First-principles data

orthorhombic PdNi$_3$La$_4$ (Pmm2) | r²SCAN | energy above the hull (EAH) 11 meV/atom | crystal binding energy relative to isolated atoms 4.62 eV per atom | total DOS at the Fermi energy 0.72 per eV per atom | Sommerfeld parameter γ from the bare DOS at E$_F$ 13.60 mJ/(mol K²) | theoretical density 7.42 g/cm3
tetragonal RhFe$_2$Mn (I-4m2) | r²SCAN | energy above the hull (EAH) 157 meV/atom | crystal binding energy relative to isolated atoms 4.57 eV per atom | total DOS at the Fermi energy 0.93 per eV per atom | Sommerfeld parameter γ from the bare DOS at E$_F$ 8.80 mJ/(mol K²) | theoretical density 8.66 g/cm3